Crystal, Space group, Case, Functional, Remark, Result
MgO4V2, No. 15, -, r2SCAN+U and HSE06, -, static dielectric constant 13.2
Co3Ti, -, "film, in (0001) orientation,, ca. 8 Å thick", DFT-PBEsol, -, a-axis length 5.044 Å; average distance from each atom to its closest neighbor 2.448 Å; z_max − z_min of the atomic positions 6.052 Å
B27 SiTi, -, +0.5% biaxial strain parallel to (001), DFT-HSE06, -, average volume per atom 14.7 Å^3/atom
S8Sn3Te, No. 166, -, HSE06 + SOC, -, σaa/τ at zero doping and T = 600 K 0.0014 ×10¹⁸ per Ω m s; σaa/τ at zero doping and T = 900 K 0.050 ×10¹⁸ per Ω m s; intrinsic c-axis conductivity normalised by the relaxation time τ at 600 K 0.00064 ×10¹⁸ per Ω m s; intrinsic c-axis conductivity normalised by the relaxation time τ at 900 K 0.024 ×10¹⁸ per Ω m s
AsBr3Sb2Sr6, No. 12, -, DFT-r2SCAN, doubtful, effective mass of electrons 0.29 mₑ
Al3Au7Ca2, No. 10, -, DFT-r2SCAN, -, G 35.7 GPa; Young's modulus E 95.9 GPa; Poisson's ratio 0.34; density ρ 10.9 g/cm3; bulk modulus (K) 100 GPa; universal anisotropy factor AU 0.27
O6PdSr2Ti, No. 87, p-type transport, HSE06 + SOC, -, Seebeck coefficient at 900 K and a carrier concentration of 1e+18 cm⁻³ 899 μV/K; Seebeck coefficient at 900 K and a carrier concentration of 1e+19 cm⁻³ 701 μV/K; Seebeck coefficient at 900 K and a carrier concentration of 1e+20 cm⁻³ 502 μV/K; Seebeck coefficient at 900 K and a carrier concentration of 1e+21 cm⁻³ 306 μV/K
YMn2Si2, I4/mmm, -, DFT-r2SCAN, -, E(lowest collinear) − E(noncollinear) 117.6 meV per magnetic atom; energy lowering due to spin noncollinearity with the structure frozen 86.2 meV per magnetic atom; stabilisation energy of non-coplanar magnetic order with respect to the lowest-energy planar or collinear order 0.0 meV per magnetic atom; stabilisation energy of the lowest-energy order found (collinear or non-collinear) with respect to the candidate's own magnetic order 117.6 meV per magnetic atom; angle between the closest noncollinear magnetic moments 89 deg; net moment per magnetic atom from an unconstrained noncollinear calculation 0.00 μB